Computed values

PBEsol run on Ga2AlP3 in No. 119 finished: unit cell volume (Z = 2) = 242.6 Å³
PBE+D3 run on elemental selenium (Se) in No. 152 finished: unit cell volume (3 atoms) = 76.97 Å³
AM05 run on ZnAu2Pd2 in No. 139 finished: unit cell volume (10 atoms) = 151.0 Å³
vdW-DF-cx run on Cu3Bi6S10I in No. 62 finished: unit cell volume = 1866 Å³, number of formula units Z = 4
PBEsol run on AlTlCd2Cl4 in No. 8 finished: unit cell volume = 453.4 Å³, number of formula units Z = 2, volume per atom = 28.34 Å³
HSE06 run on barium hexagallate (BaGa12O19) in No. 186 finished: unit cell volume (64 atoms) = 672.6 Å³
PBE run on CuCsI3 in No. 194 finished: unit cell volume (Z = 2) = 389.5 Å³
r2SCAN+D3(BJ) run on YAgSTe in C2/m finished: unit cell volume (Z = 4) = 404.6 Å³
r2SCAN run on ZnCa2Ba in No. 123 finished: unit cell volume = 150.0 Å³, number of atoms in the cell = 4
r2SCAN run on CoFe2 in No. 139 finished: unit cell volume = 69.12 Å³, number of atoms in the cell = 6
PET-MAD-S 1.6 (machine-learned potential) run on Ba2SeTe in P4/mmm finished: unit cell volume = 160.3 Å³, number of formula units Z = 1, volume per atom = 40.08 Å³
r2SCAN run on Mn5S8 in No. 216 finished: unit cell volume = 982.3 Å³, number of atoms in the cell = 52
r2SCAN+rVV10 run on Sn3ZnCs2Se8 in No. 19 finished: unit cell volume (56 atoms) = 1813 Å³
PBE run on InSbSe4 in Cmmm finished: unit cell volume = 360.7 Å³, number of atoms in the cell = 12
r2SCAN+D3(BJ) run on C5H12Cl2N4OZn in No. 2 finished: unit cell volume (50 atoms) = 514.3 Å³
LDA run on HgP2 in No. 194 finished: unit cell volume (6 atoms) = 119.5 Å³